At the G₀W₀@r2SCAN level, GeSi11C12 (Pm) (against: water) shows a calculated G₀W₀ quasiparticle band gap of 3.45 eV.
At the G₀W₀@r2SCAN level, cadmium stannate (Cd$_{2}$SnO$_{4}$) (Pbam) shows a calculated G₀W₀ quasiparticle band gap of 2.21 eV.